Calculated properties

We ran r2SCAN with spin–orbit coupling on TbAgSe₂ in No. 109 (remark: The undoped crystal's own electrons and holes change the coefficient by 10 μV/K or more up to 10¹⁸ per cm³ at 900 K, and the second set's often at heavier doping and lower temperature too. Those values hang on the gap, and on giving electrons and holes the same relaxation time. r2SCAN usually makes a gap too narrow. In the DFT code and without spin-orbit coupling, HSE06 gives these bands a gap of 1.43 eV) and found that its undoped Seebeck coefficient (a, 600 K) is 59 μV/K, its undoped Seebeck coefficient (a, 900 K) is 122 μV/K, its undoped Seebeck coefficient (c, 600 K) is -843 μV/K and its undoped Seebeck coefficient (c, 900 K) is -602 μV/K.
When SrAg₄Sb₂ in No. 166 is calculated with r2SCAN with spin–orbit coupling (remark: The undoped crystal's own electrons and holes change the coefficient by 10 μV/K or more up to 10²¹ per cm³ at 300 K, up to 10²¹ at 600 K and up to 10²¹ at 900 K, and the second set's often at heavier doping and lower temperature too. Those values, of which some even have their sign reversed, hang on the overlap, and on giving electrons and holes the same relaxation time. r2SCAN can close a real gap. HSE06 gives these bands no gap), the undoped Seebeck coefficient (300 K) is -10 μV/K, the undoped Seebeck coefficient (600 K) is -21 μV/K and the undoped Seebeck coefficient (900 K) is -28 μV/K.
We ran r2SCAN with spin–orbit coupling on barium tritelluride in No. 113 (remark: The undoped crystal's own electrons and holes change the coefficient by 10 μV/K or more up to 10¹⁹ per cm³ at 900 K, and the second set's often at heavier doping and lower temperature too. Those values hang on the gap, and on giving electrons and holes the same relaxation time. r2SCAN usually makes a gap too narrow. HSE06 gives these bands a gap of 1.38 eV) and found that its undoped Seebeck coefficient (a, 600 K) is -308 μV/K, its undoped Seebeck coefficient (a, 900 K) is -175 μV/K, its undoped Seebeck coefficient (c, 600 K) is -302 μV/K and its undoped Seebeck coefficient (c, 900 K) is -320 μV/K.
When niobium monoarsenide in No. 109 is calculated with HSE06 with spin–orbit coupling, the undoped Seebeck coefficient (300 K) is -1 μV/K, the undoped Seebeck coefficient (600 K) is -1 μV/K and the undoped Seebeck coefficient (900 K) is -4 μV/K.
When TbAuGe in No. 186 is calculated with r2SCAN with spin–orbit coupling (remark: The undoped crystal's own electrons and holes change the coefficient by 10 μV/K or more up to 10²⁰ per cm³ at 300 K, up to 10²⁰ at 600 K and up to 10²⁰ at 900 K, and the second set's often at heavier doping and lower temperature too. Those values, of which some even have their sign reversed, hang on the overlap, and on giving electrons and holes the same relaxation time. r2SCAN can close a real gap. In the DFT code and without spin-orbit coupling, HSE06 gives these bands no gap), the undoped Seebeck coefficient (300 K) is -32 μV/K, the undoped Seebeck coefficient (600 K) is -24 μV/K and the undoped Seebeck coefficient (900 K) is -13 μV/K.
We ran r2SCAN with spin–orbit coupling on BeZnSi₂P₄ in No. 82 and found that its undoped Seebeck coefficient (a, 900 K) is -79 μV/K and its undoped Seebeck coefficient (c, 900 K) is -106 μV/K.
We ran r2SCAN with spin–orbit coupling on magnesium indium selenide in No. 166 (remark: The undoped crystal's own electrons and holes change the coefficient by 10 μV/K or more up to 10¹⁹ per cm³ at 900 K, and the second set's often at heavier doping and lower temperature too. Those values, of which some even have their sign reversed, hang on the gap, and on giving electrons and holes the same relaxation time. r2SCAN usually makes a gap too narrow. HSE06 gives these bands a gap of 1.17 eV) and found that its undoped Seebeck coefficient (600 K) is -567 μV/K and its undoped Seebeck coefficient (900 K) is -380 μV/K.
We ran r2SCAN with spin–orbit coupling on Li₃TbBi₂ in No. 164 (remark: The undoped crystal's own electrons and holes change the coefficient by 10 μV/K or more up to 10²⁰ per cm³ at 300 K, up to 10²⁰ at 600 K and up to 10²⁰ at 900 K, and the second set's often at heavier doping and lower temperature too. Those values, of which some even have their sign reversed, hang on the overlap, and on giving electrons and holes the same relaxation time. r2SCAN can close a real gap. In the DFT code and without spin-orbit coupling, HSE06 gives these bands a gap of 0.02 eV) and found that its undoped Seebeck coefficient (a, 300 K) is -27 μV/K, its undoped Seebeck coefficient (a, 600 K) is -43 μV/K, its undoped Seebeck coefficient (a, 900 K) is -50 μV/K, its undoped Seebeck coefficient (c, 300 K) is 2 μV/K, its undoped Seebeck coefficient (c, 600 K) is 14 μV/K and its undoped Seebeck coefficient (c, 900 K) is 30 μV/K.
We ran r2SCAN with spin–orbit coupling on ordered CdTe₀.₇₅Se₀.₂₅ in No. 160 (remark: The undoped crystal's own electrons and holes change the coefficient by 10 μV/K or more up to 10¹⁹ per cm³ at 900 K, and the second set's often at heavier doping and lower temperature too. Those values hang on the gap, and on giving electrons and holes the same relaxation time. r2SCAN usually makes a gap too narrow. HSE06 gives these bands a gap of 0.91 eV) and found that its undoped Seebeck coefficient (a, 300 K) is -369 μV/K, its undoped Seebeck coefficient (a, 600 K) is -246 μV/K, its undoped Seebeck coefficient (a, 900 K) is -189 μV/K, its undoped Seebeck coefficient (c, 300 K) is -997 μV/K, its undoped Seebeck coefficient (c, 600 K) is -534 μV/K and its undoped Seebeck coefficient (c, 900 K) is -365 μV/K.
When platinum monosulfide in No. 84 is calculated with HSE06 with spin–orbit coupling, the undoped Seebeck coefficient (600 K) is -326 μV/K and the undoped Seebeck coefficient (900 K) is -229 μV/K.
We ran r2SCAN with spin–orbit coupling on BaAu₂SnSeS₃ in No. 1 (remark: The undoped crystal's own electrons and holes change the coefficient by 10 μV/K or more up to 10¹⁸ per cm³ at 900 K, and the second set's often at heavier doping and lower temperature too. Those values hang on the gap, and on giving electrons and holes the same relaxation time. r2SCAN usually makes a gap too narrow. HSE06 gives these bands a gap of 1.42 eV) and found that its undoped Seebeck coefficient (600 K) is -115 μV/K and its undoped Seebeck coefficient (900 K) is 8 μV/K.
We ran HSE06 with spin–orbit coupling on ordered CdSe₀.₅S₀.₅ in No. 115 and found that its undoped Seebeck coefficient (a, 900 K) is -652 μV/K and its undoped Seebeck coefficient (c, 900 K) is -690 μV/K.
We ran HSE06 with spin–orbit coupling on Hg2GeSiP4 in I-4 and found that its undoped Seebeck coefficient (900 K) is -428 μV/K.
When BaAgBiSe3 in P21/m is calculated with r2SCAN with spin–orbit coupling (remark: The undoped crystal's own electrons and holes change the coefficient by 10 μV/K or more up to 10¹⁸ per cm³ at 600 K and up to 10¹⁹ at 900 K, and the second set's often at heavier doping and lower temperature too. Those values, of which some even have their sign reversed, hang on the gap, and on giving electrons and holes the same relaxation time. r2SCAN usually makes a gap too narrow. HSE06 gives these bands a gap of 1.00 eV), the undoped Seebeck coefficient (best conducting, 600 K) is -288 μV/K, the undoped Seebeck coefficient (best conducting, 900 K) is -209 μV/K, the undoped Seebeck coefficient (second, 600 K) is -551 μV/K, the undoped Seebeck coefficient (second, 900 K) is -387 μV/K, the undoped Seebeck coefficient (third, 600 K) is -317 μV/K and the undoped Seebeck coefficient (third, 900 K) is 16 μV/K.
When InBi in P4/nmm is calculated with r2SCAN with spin–orbit coupling (remark: The undoped crystal's own electrons and holes change the coefficient by 10 μV/K or more up to 10²⁰ per cm³ at 300 K, up to 10²¹ at 600 K and up to 10²¹ at 900 K, and the second set's often at heavier doping and lower temperature too. Those values hang on the overlap, and on giving electrons and holes the same relaxation time. r2SCAN can close a real gap. HSE06 gives these bands no gap), the undoped Seebeck coefficient (300 K) is 34 μV/K, the undoped Seebeck coefficient (600 K) is 40 μV/K and the undoped Seebeck coefficient (900 K) is 37 μV/K.
We ran HSE06 with spin–orbit coupling on In4Se3 in Pnnm and found that its undoped Seebeck coefficient (300 K) is -241 μV/K, its undoped Seebeck coefficient (600 K) is -163 μV/K and its undoped Seebeck coefficient (900 K) is -188 μV/K.
When TaSiAs in No. 129 is calculated with r2SCAN with spin–orbit coupling (remark: The undoped crystal's own electrons and holes change the coefficient by 10 μV/K or more up to 10²¹ per cm³ at 300 K, up to 10²¹ at 600 K and up to 10²¹ at 900 K, and the second set's often at heavier doping and lower temperature too. Those values hang on the overlap, and on giving electrons and holes the same relaxation time. r2SCAN can close a real gap. HSE06 gives these bands no gap), the undoped Seebeck coefficient (300 K) is 4 μV/K, the undoped Seebeck coefficient (600 K) is 0 μV/K and the undoped Seebeck coefficient (900 K) is 0 μV/K.
We ran r2SCAN with spin–orbit coupling on Sb₃SeS₃ in No. 2 (remark: The undoped crystal's own electrons and holes change the coefficient by 10 μV/K or more up to 10²¹ per cm³ at 300 K, up to 10²¹ at 600 K and up to 10²¹ at 900 K, and the second set's often at heavier doping and lower temperature too. Those values, of which some even have their sign reversed, hang on the overlap, and on giving electrons and holes the same relaxation time. r2SCAN can close a real gap. HSE06 gives these bands no gap) and found that its undoped Seebeck coefficient (300 K) is -1 μV/K, its undoped Seebeck coefficient (600 K) is -3 μV/K and its undoped Seebeck coefficient (900 K) is -5 μV/K.
We ran HSE06 with spin–orbit coupling on SrSnSe₂ in No. 8 and found that its undoped Seebeck coefficient (300 K) is 89 μV/K, its undoped Seebeck coefficient (600 K) is 25 μV/K and its undoped Seebeck coefficient (900 K) is 4 μV/K.
When MgHgSi₂As₄ in No. 82 is calculated with r2SCAN with spin–orbit coupling (remark: The undoped crystal's own electrons and holes change the coefficient by 10 μV/K or more up to 10¹⁸ per cm³ at 900 K, and the second set's often at heavier doping and lower temperature too. Those values hang on the gap, and on giving electrons and holes the same relaxation time. r2SCAN usually makes a gap too narrow. HSE06 gives these bands a gap of 1.46 eV), the undoped Seebeck coefficient (a, 600 K) is -689 μV/K, the undoped Seebeck coefficient (a, 900 K) is -490 μV/K, the undoped Seebeck coefficient (c, 600 K) is -401 μV/K and the undoped Seebeck coefficient (c, 900 K) is -294 μV/K.
We ran HSE06 with spin–orbit coupling on filled skutterudite ThRu₄P₁₂ and found that its undoped Seebeck coefficient (300 K) is 288 μV/K, its undoped Seebeck coefficient (600 K) is 137 μV/K and its undoped Seebeck coefficient (900 K) is 92 μV/K.
When lead disulfide in No. 140 is calculated with r2SCAN with spin–orbit coupling (remark: The undoped crystal's own electrons and holes change the coefficient by 10 μV/K or more up to 10¹⁸ per cm³ at 300 K, up to 10¹⁹ at 600 K and up to 10¹⁹ at 900 K, and the second set's often at heavier doping and lower temperature too. Those values, of which some even have their sign reversed, hang on the gap, and on giving electrons and holes the same relaxation time. r2SCAN usually makes a gap too narrow. HSE06 gives these bands a gap of 0.25 eV), the undoped Seebeck coefficient (a, 300 K) is -76 μV/K, the undoped Seebeck coefficient (a, 600 K) is -72 μV/K, the undoped Seebeck coefficient (a, 900 K) is -58 μV/K, the undoped Seebeck coefficient (c, 300 K) is -4 μV/K, the undoped Seebeck coefficient (c, 600 K) is -7 μV/K and the undoped Seebeck coefficient (c, 900 K) is -21 μV/K.
We ran r2SCAN with spin–orbit coupling on TbRhSi₃ in No. 107 (remark: The undoped crystal's own electrons and holes change the coefficient by 10 μV/K or more up to 10²¹ per cm³ at 300 K, up to 10²¹ at 600 K and up to 10²¹ at 900 K, and the second set's often at heavier doping and lower temperature too. Those values hang on the overlap, and on giving electrons and holes the same relaxation time. In the DFT code and without spin-orbit coupling, HSE06 gives these bands no gap) and found that its undoped Seebeck coefficient (a, 300 K) is 2 μV/K, its undoped Seebeck coefficient (a, 600 K) is 2 μV/K, its undoped Seebeck coefficient (a, 900 K) is 1 μV/K, its undoped Seebeck coefficient (c, 300 K) is 6 μV/K, its undoped Seebeck coefficient (c, 600 K) is 12 μV/K and its undoped Seebeck coefficient (c, 900 K) is 17 μV/K.
When Cu₂ZrTeS₂ in No. 12 is calculated with r2SCAN with spin–orbit coupling (remark: The undoped crystal's own electrons and holes change the coefficient by 10 μV/K or more up to 10¹⁹ per cm³ at 600 K and up to 10¹⁹ at 900 K, and the second set's often at heavier doping and lower temperature too. Those values hang on the gap, and on giving electrons and holes the same relaxation time. r2SCAN usually makes a gap too narrow. HSE06 gives these bands a gap of 0.65 eV), the undoped Seebeck coefficient (third, 300 K) is -394 μV/K, the undoped Seebeck coefficient (third, 600 K) is -288 μV/K and the undoped Seebeck coefficient (third, 900 K) is -232 μV/K.